Simulation summary

YRhH6 [R-3m] by r²SCAN => volume of the unit cell (hexagonal axes) 197.3 Å³, number of atoms in the cell 24
Ti3GeO8 [P2] by rigid-ion Morse (force field) => volume of the unit cell 121.7 Å³, number of atoms in the cell 12
Be4FeSn [F-43m] by r²SCAN => volume of the unit cell 237.7 Å³, number of atoms in the cell 24
GdVB4 [Pbam] by r²SCAN => volume of the unit cell 243.8 Å³, number of formula units Z 4
K2MnV4O12 [P21/c] by r²SCAN+U => volume of the unit cell (Z = 2) 612.6 Å³
ScZn5 [F-43m] by PET-OMat-S (machine-learned potential) => volume of the unit cell (24 atoms) 393.5 Å³
Ca16Si3Sb2Te7 [P1] by r²SCAN+rVV10 => volume of the unit cell 815.4 Å³, number of formula units Z 1, volume per atom 29.12 Å³
Ba2ClF3 [Pn-3m] by DFT-LDA => volume of the unit cell (12 atoms) 267.4 Å³
TiSi5N8 [Pm] by r²SCAN => volume of the unit cell 153.2 Å³, number of formula units Z 1, volume per atom 10.94 Å³
Rb2SOF4 [Cmcm] by r²SCAN => volume of the unit cell (32 atoms) 558.4 Å³
MgCdZn2Se2S2 [C2] by MACE-MPA-0 (machine-learned potential) => volume of the unit cell 386.3 Å³, number of formula units Z 2
silicon diselenide (SiSe2) [P3221] by r²SCAN+D4 => volume of the unit cell (Z = 3) 226.1 Å³